DFT results

B₄MnW in Immm, #71 | r²SCAN+rVV10 (remark: another spin order may be lower) | magnetic moment per formula unit: 3.72 μB
spinel zinc chromite | vdW-DF3-opt2 (remark: in its own antiferromagnetic order) | magnetic moment per formula unit: 0.00 μB
SrCa3Si2 in I-42d | r2SCAN | magnetic moment per formula unit: 0.00 μB
PuZn2 in Fd-3m | r2SCAN (remark: other calculations of this phase find no net moment) | magnetic moment per formula unit: 5.56 μB
Br₂FPd in Immm, #71 | optB86b-vdW | magnetic moment per formula unit: 0.00 μB
ZnSnF6 in Pn-3 | HSE06 | magnetic moment per formula unit: 0.00 μB
Re4Se3Te5 in P3m1 | PBE (remark: another spin order may be lower) | magnetic moment per formula unit: 2.62 μB
NbO₆RuSr₂ in P4/mmm, #123 | HSE06 | magnetic moment per formula unit: 1.09 μB
BrFSn in Pna2₁, #33 | r²SCAN+rVV10 | magnetic moment per formula unit: 0.00 μB
hafnium carbodiimide in P2₁/c, #14 | r2SCAN | magnetic moment per formula unit: 0.00 μB
CdSiP2 in P41212 | r²SCAN+rVV10 | magnetic moment per formula unit: 0.00 μB
Ag₂CdS₃SeSi in Pmn2₁, #31 | r²SCAN+rVV10 | magnetic moment per formula unit: 0.00 μB